First-principles data

Within a learned potential, quasi-harmonic to first order, on a structure that the potential relaxed and DFT didn't, LuFeB2 [Pnma] is found to have an axial thermal expansivity (1/c)(dc/dT) at 300 K from an ML potential of 6.8 10⁻⁶/K.

Within a learned potential, quasi-harmonic to first order, on a structure that the potential relaxed and DFT didn't, LiCo2CrO4 [Cmmm, No. 65] is found to have an axial thermal expansivity (1/c)(dc/dT) at 300 K from an ML potential of 10.1 10⁻⁶/K.

Within a learned potential, quasi-harmonic to first order, on a structure that the potential relaxed and DFT didn't, LaTbO3 [P3m1] is found to have an axial thermal expansivity (1/c)(dc/dT) at 300 K from an ML potential of 17.0 10⁻⁶/K.

A15 Zr3Sn [Pm-3n, No. 223] was studied in a learned potential, quasi-harmonic to first order, on a structure that the potential relaxed and DFT didn't, where its axial thermal expansivity (1/c)(dc/dT) at 300 K from an ML potential equals 9.9 10⁻⁶/K.

LaRu4Ir4Ga8 [I4/mmm, No. 139] was studied in a learned potential, quasi-harmonic to first order, on a structure that the potential relaxed and DFT didn't, where its axial thermal expansivity (1/c)(dc/dT) at 300 K from an ML potential equals 10.7 10⁻⁶/K.

MoNiB [Pnma, No. 62] was studied in a learned potential, quasi-harmonic to first order, on a structure that the potential relaxed and DFT didn't, where its axial thermal expansivity (1/c)(dc/dT) at 300 K from an ML potential equals 8.7 10⁻⁶/K.

ScAuBe [Pnma, No. 62] was studied in a learned potential, quasi-harmonic to first order, on a structure that the potential relaxed and DFT didn't, where its axial thermal expansivity (1/c)(dc/dT) at 300 K from an ML potential equals 15.2 10⁻⁶/K.

Within PET-MAD, quasi-harmonic to first order, on a structure that the potential relaxed and DFT didn't, PaRhPb [F-43m, No. 216] is found to have an axial thermal expansivity (1/c)(dc/dT) at 300 K from an ML potential of 10.4 10⁻⁶/K.

Within a learned potential, quasi-harmonic to first order, on a structure that the potential relaxed and DFT didn't, MgPd6PbB [F-43m] is found to have an axial thermal expansivity (1/c)(dc/dT) at 300 K from an ML potential of 11.6 10⁻⁶/K.

La4AlSe3 [Pm-3m, No. 221] was studied in a learned potential, quasi-harmonic to first order, on a structure that the potential relaxed and DFT didn't, where its axial thermal expansivity (1/c)(dc/dT) at 300 K from an ML potential equals 9.6 10⁻⁶/K.